First-principles data

According to r2SCAN, CaCePd2P2 (P-3m1) has a unit cell volume (Z = 1) of 119.6 Å³. According to r2SCAN, cubic Zr6PdZn (Pm-3) has a volume of the unit cell of 164.6 Å³ and a number of formula units Z of 1. According to BEEF-vdW, tetragonal CoAu4Mg3 (I4/mmm) has a unit-cell volume of 279.5 Å³ and a number of formula units Z of 2. At the PET-OMAD-S (machine-learned potential) level, Ga4AlInAs2Sb4 (C2) shows a volume of the conventional unit cell (24 atoms) of 660.1 Å³. At the r2SCAN level, tetragonal Ni4Ag3 (I4/mmm) shows a cell volume of 188.0 Å³ and a number of formula units Z of 2. At the r2SCAN+rVV10 level, orthorhombic lithium bismuthate (Pccn) shows a cell volume (40 atoms) of 463.6 Å³. At the SevenNet-0 (machine-learned potential) level, rhombohedral LaErPAs (R3m) shows a unit cell volume (hexagonal axes, Z = 3) of 308.1 Å³. At the PBE level, cubic CsPbBr3 (Pm-3m) shows a unit cell volume (Z = 1) of 216.2 Å³. At the r2SCAN level, rock-salt CdTe (Fm-3m) shows a volume of the unit cell (8 atoms) of 226.0 Å³. At the PBEsol level, double perovskite Ba2EuSbO6 shows a unit cell volume (Z = 4) of 609.2 Å³. At the r2SCAN+rVV10 level, CuSb (P63/mmc) shows a unit cell volume of 76.00 Å³ and a number of formula units Z of 2. At the r2SCAN level, B2 ruthenium monoaluminide shows a volume of the unit cell (2 atoms) of 26.48 Å³. According to MACE-MPA-0 (machine-learned potential), Ca2Co2GeN (Immm) has a volume of the conventional unit cell (Z = 2) of 202.3 Å³. At the SevenNet-0 (machine-learned potential) level, tetragonal WCo2Al (P4/mmm) shows a volume of the conventional unit cell of 50.43 Å³ and a number of formula units Z of 1. At the PET-OMAD-S (machine-learned potential) level, BaSr3In4N4 (I4mm) shows a volume of the conventional unit cell (24 atoms) of 507.0 Å³. According to r2SCAN50+SOC, orthorhombic Ba3Sr3Zn2CdSn3 (Imm2) has a cell volume V (Z = 2) of 838.9 Å³. According to HISS, cubic V3Fe (Pm-3n) has a volume of the conventional unit cell (8 atoms) of 94.58 Å³. At the r2SCAN level, tetragonal CeNiPd8 (P4/m) shows a unit cell volume of 156.7 Å³, a number of formula units Z of 1 and a volume per atom of 15.67 Å³. According to PET-OMAD-S (machine-learned potential), tetragonal Ta5Zr2 (I4/mmm) has a unit-cell volume of 264.4 Å³, a number of atoms in the cell of 14 and a volume per atom of 18.88 Å³. According to MACE-MPA-0 (machine-learned potential), In2GaAlAs3N (Pm) has a unit cell volume of 180.3 Å³, a number of atoms in the cell of 8 and a volume per atom of 22.54 Å³. At the r2SCAN level, Rb4HfSe4 (I-42m) shows a cell volume V of 894.0 Å³ and a number of formula units Z of 2. According to r2SCANh, triclinic MoIn3Al8Sb12 (P1) has a cell volume V of 734.9 Å³ and a number of atoms in the cell of 24. At the r2SCAN level, tetragonal Ta5Cr4 (I4/mmm) shows a cell volume (Z = 2) of 271.7 Å³ and a volume per atom of 15.09 Å³. At the HSE06 level, PbCd4SeTe4 (I4/mmm) shows a volume of the conventional unit cell (Z = 2) of 564.7 Å³. At the r2SCAN+rVV10 level, monoclinic WMoO6 (P2_1/m) shows a unit cell volume of 196.6 Å³ and a number of atoms in the cell of 16. At the r2SCAN level, rhombohedral InAl3(BO3)4 (R32) shows a cell volume V (hexagonal axes) of 527.4 Å³, a number of atoms in the cell of 60 and a volume per atom of 8.790 Å³. According to r2SCAN, orthorhombic YB3 (Amm2) has a cell volume V (64 atoms) of 704.0 Å³. At the r2SCAN level, orthorhombic Sn3SiGe4 (Pmm2) shows a volume of the unit cell (8 atoms) of 214.8 Å³ and a volume per atom of 26.84 Å³. According to LDA, ScPt5As (P4/mmm) has a cell volume of 110.0 Å³ and a number of atoms in the cell of 7. At the r2SCAN level, ZrPdAs (Pmmn) shows a cell volume V of 517.2 Å³, a number of formula units Z of 10 and a volume per atom of 17.24 Å³. According to r2SCAN, Ba2Sc3GaO8 (P3) has a volume of the unit cell (14 atoms) of 250.2 Å³. At the r2SCAN level, tetragonal Rh8Sn (I4/mmm) shows a cell volume V of 259.0 Å³, a number of formula units Z of 2 and a volume per atom of 14.39 Å³.